Calculations on AgSnBi2Te4 (space group P2/m) with r²SCAN yield a distance from bismuth to the closest atom in its first coordination shell of 3.157 Å and a d_max from Bi to its first coordination shell of 3.223 Å.